Within r2SCAN+rVV10, rhombohedral K<sub>3</sub>La<sub>3</sub>ZrS<sub>8</sub> in R-3m is found to have a VB1–VB2 splitting of 0.00 eV. NaSb2 in C2/m was studied in r2SCAN+rVV10, where its VB1–VB2 splitting equals 0.58 eV. orthorhombic Cs<sub>2</sub>Nb<sub>4</sub>O<sub>11</sub> in Imma was studied in r²SCAN, where its VB1–VB2 splitting equals 0.00 eV. Within r2SCAN+rVV10, Rb6AuBr3Cl2 in C2/m is found to have a VB1–VB2 splitting of 0.88 eV. Within r2SCAN+rVV10, ReCO4N3H6 in P-1 is found to have a VB1–VB2 splitting of 0.00 eV. HSO3F in P212121 was studied in r2SCAN+rVV10, where its VB1–VB2 splitting equals 0.00 eV. triclinic C<sub>10</sub>H<sub>5</sub>ClO<sub>3</sub> in P-1 was studied in r2SCAN+rVV10, where its VB1–VB2 splitting equals 0.01 eV. Within r2SCAN+rVV10, RbAgSn2Br6 in R3 is found to have a VB1–VB2 splitting of 1.06 eV. Within r²SCAN, orthorhombic Lu<sub>3</sub>TaO<sub>7</sub> in Pnma is found to have a VB1–VB2 splitting of 0.00 eV. Within r²SCAN, orthorhombic Cu<sub>2</sub>SiSeS<sub>2</sub> in Imm2 is found to have a VB1–VB2 splitting of 0.37 eV. Within r2SCAN+rVV10, PdSe2Br6 in P-1 is found to have a VB1–VB2 splitting of 0.03 eV. C4H7O2N in P21 was studied in r2SCAN+rVV10, where its VB1–VB2 splitting equals 0.00 eV.